DFT results

BiAuAg$_{2}$ (F$\bar{4}$3m) was studied in r2SCAN meta-GGA, where its unit cell volume equals 331.7 Å³ and its number of formula units Z equals 4.

TiSi (Cmmm) was studied in GGA-PBE, where its unit cell volume equals 58.42 Å³ and its number of atoms in the cell equals 4.

Cs2NaSbBr6 (Fm-3m) was studied in MS-B86bl, where its unit cell volume (Z = 4) equals 1615 Å³ and its volume per atom equals 40.37 Å³.

AlAgSSe (R3m) was studied in GGA-PBE, where its unit cell volume (hexagonal axes) equals 289.7 Å³, its number of atoms in the cell equals 12 and its volume per atom equals 24.14 Å³.

Within DFT-LDA, layered LiRhO2 (R-3m) is found to have a unit cell volume (hexagonal axes, 12 atoms) of 108.6 Å³.

Within r2SCAN+U, VNb$_{3}$O$_{5}$ (P$\bar{1}$) is found to have a unit cell volume of 220.9 Å³, a number of formula units Z of 2 and a volume per atom of 12.27 Å³.

Within N12, AlAg$_{2}$MgBa (I$\bar{4}$m2) is found to have a unit cell volume (10 atoms) of 243.1 Å³.

RbSiH$_{2}$ (C2) was studied in PET-OMAD-S (machine-learned potential), where its unit cell volume equals 373.4 Å³ and its number of formula units Z equals 4.

Ba$_{2}$KSiO$_{4}$F (I4/mcm) was studied in r2SCAN meta-GGA, where its unit cell volume (Z = 4) equals 598.7 Å³.

Within rVV10, WAg$_{2}$S$_{4}$ (I$\bar{4}$2m) is found to have a unit cell volume (14 atoms) of 345.7 Å³.

Within BEEF-vdW, cubic Al$_{3}$Ti is found to have a unit cell volume of 62.67 Å³ and a number of formula units Z of 1.

W$_{5}$Nb$_{2}$ (R$\bar{3}$m) was studied in vdW-DF3-opt2, where its unit cell volume (hexagonal axes) equals 342.7 Å³ and its number of atoms in the cell equals 21.

IrVSi (F$\bar{4}$3m) was studied in DFT-LDA, where its unit cell volume (12 atoms) equals 180.7 Å³ and its volume per atom equals 15.06 Å³.

TiMn4Ga (C2/m) was studied in r2SCAN meta-GGA, where its unit cell volume equals 175.0 Å³ and its number of atoms in the cell equals 12.

Within GGA-PBEsol, Ca$_{2}$SrO$_{3}$ (P$\bar{3}$m1) is found to have a unit cell volume (6 atoms) of 88.10 Å³.

ScAuMgSiS$_{4}$ (P1) was studied in r2SCAN+rVV10, where its unit cell volume (Z = 9) equals 1454 Å³ and its volume per atom equals 20.20 Å³.